Simulation summary

hexagonal BaVS3 (P63/mmc)
functional: PBE
volume of the conventional unit cell: 223.2 Å³
number of atoms in the cell: 10
volume per atom: 22.32 Å³

face-centered cubic Pt
functional: PBEsol
conventional cell volume (4 atoms): 60.06 Å³
volume per atom: 15.01 Å³

ZnScO2 (P-6m2)
functional: r2SCAN
unit cell volume: 111.0 Å³
number of atoms in the cell: 8
volume per atom: 13.87 Å³

zincblende ZnS
functional: Stillinger-Weber (force field)
unit-cell volume (Z = 4): 158.0 Å³
volume per atom: 19.75 Å³

SnWSe4 (C2/m)
functional: rVV10
unit cell volume: 301.3 Å³
number of atoms in the cell: 12

Pd2GeSi (P21/m)
functional: PBEsol
unit-cell volume: 121.6 Å³
number of atoms in the cell: 8

PtS2 (P-3m1)
functional: r²SCAN+rVV10
remark: doubtful: it relaxed to a cell whose proportions differ from the given one's by over 8%
cell volume: 56.12 Å³
number of formula units Z: 1

spinel CoCr2O4 (Fd-3m)
functional: PBE
remark: not the ground state
cell volume V: 594.4 Å³
number of formula units Z: 8
volume per atom: 10.61 Å³

SnPtS2Te2 (Imm2)
functional: PBEsol
unit-cell volume: 616.4 Å³
number of formula units Z: 4

K3Na3Tl2Br8 (R-3m)
functional: r²SCAN+rVV10
conventional cell volume (hexagonal axes): 1539 Å³
number of atoms in the cell: 48

YFeCo3C (P6/mmm)
functional: PBE
cell volume: 146.2 Å³
number of atoms in the cell: 12

seligmannite PbCuAsS3
functional: r²SCANh
cell volume: 554.9 Å³
number of atoms in the cell: 24

Ra2OCl2 (Ibam)
functional: r²SCAN+rVV10
volume of the unit cell: 616.4 Å³
number of formula units Z: 4

V3Pt (Pm-3n)
functional: PBE
cell volume (8 atoms): 111.4 Å³
volume per atom: 13.92 Å³

WMoO6 (Pmm2)
functional: PBEsol
conventional cell volume: 111.5 Å³
number of atoms in the cell: 8

B1 BaS
functional: PBE
volume of the conventional unit cell (Z = 4): 272.6 Å³

Ge31MoAsTe7Se24 (Cm)
functional: r²SCAN+rVV10
volume of the unit cell: 3057 Å³
number of formula units Z: 2
volume per atom: 23.88 Å³

ScTh2PS4 (Pbam)
functional: r2SCAN
cell volume V (Z = 2): 357.0 Å³

AlSn2Se5F (P2/m)
functional: r²SCAN+rVV10
cell volume (Z = 8): 1741 Å³

Sc2Fe2Br (P63/mmc)
functional: r2SCAN
cell volume V (10 atoms): 189.1 Å³

fluorite-type SrF2
functional: PBEsol
unit cell volume: 191.9 Å³
number of formula units Z: 4

K5AgSe3 (P-62m)
functional: PBE+D3(BJ)
unit cell volume (9 atoms): 315.4 Å³

BaAg2GeS2Te2 (C2)
functional: r²SCAN+SOC
unit cell volume: 455.2 Å³
number of formula units Z: 2

ZrNb2Co4Ge4 (Immm)
functional: PBEsol
unit cell volume (Z = 2): 305.3 Å³
volume per atom: 13.88 Å³

GdFeNi4 (Cmmm)
functional: r2SCAN
cell volume (12 atoms): 165.0 Å³

LuYCl6 (C2)
functional: r²SCAN+rVV10
unit cell volume: 465.3 Å³
number of formula units Z: 2

ordered Sn0.4Ge0.6Se (R-3m)
functional: r²SCAN+rVV10
cell volume (hexagonal axes, 30 atoms): 713.3 Å³
volume per atom: 23.78 Å³

Ge3Sn (Fm-3m)
functional: SevenNet-l3i5 (machine-learned potential)
cell volume: 344.7 Å³
number of formula units Z: 4
volume per atom: 21.54 Å³

Sc4RuAg3 (P4/mmm)
functional: PET-MAD-S 1.6 (machine-learned potential)
cell volume V (Z = 1): 152.0 Å³

full-Heusler Co2TiGa
functional: LAK
conventional cell volume (Z = 4): 209.0 Å³

HfTiIn5 (Cmmm)
functional: r2SCAN
volume of the unit cell: 628.0 Å³
number of formula units Z: 4
volume per atom: 22.43 Å³

In3GaBi4 (P-4m2)
functional: HSEsol
unit-cell volume: 283.7 Å³
number of formula units Z: 1